formula, symmetry, method, remark, result
Rb2V2Br5Cl, Amm2, PBEsol, not the ground state, unit cell volume 576.7 Å³; number of formula units Z 2
ordered GaSb0.5P0.5, Pna2_1, r2SCAN+rVV10, -, conventional cell volume (16 atoms) 381.6 Å³
Sc2FeGa3, P-1, r2SCAN, -, unit cell volume 205.4 Å³; number of atoms in the cell 12
SrAu2, Fd-3m, revTPSS, -, unit-cell volume 539.1 Å³; number of formula units Z 8
YMgAlSiO6, Ibca, r2SCAN, -, cell volume 1685 Å³; number of atoms in the cell 160
ScFeCo2, R-3m, PBE, -, unit cell volume (hexagonal axes) 487.8 Å³; number of atoms in the cell 36
CsCl-type common salt, -, PW91, -, volume of the conventional unit cell 42.18 Å³; number of formula units Z 1
CuPt-ordered GaAlAs2, R3m, MS2, -, conventional cell volume (hexagonal axes) 275.6 Å³; number of formula units Z 3; volume per atom 22.97 Å³
Mo4AlCrN6, R3, PBE, -, "unit cell volume (hexagonal axes, Z = 3) 346.2 Å³"
Ba3Ca3BiSb2H3, R32, B1WC, -, unit cell volume (hexagonal axes) 996.1 Å³; number of formula units Z 3
stannic sulfide, Fd-3m, r2SCAN, -, cell volume (Z = 16) 1137 Å³; volume per atom 23.68 Å³
Ag2CuF4, C2/m, r2SCAN, -, unit-cell volume (14 atoms) 180.2 Å³; volume per atom 12.87 Å³
ordered W1.5Mo0.5Ru, P4/mmm, MACE-MPA-0 (machine-learned potential), -, unit cell volume (6 atoms) 91.95 Å³
PdAu2, C2/m, r2SCAN+rVV10, -, cell volume 195.8 Å³; number of atoms in the cell 12; volume per atom 16.32 Å³
Zr4Ir4FeCoNi2Al4, I-42m, PET-OMat-S (machine-learned potential), -, unit cell volume (32 atoms) 488.0 Å³; volume per atom 15.25 Å³
Bi4SnTe7, P-3m1, r2SCAN+rVV10, -, unit cell volume (12 atoms) 413.4 Å³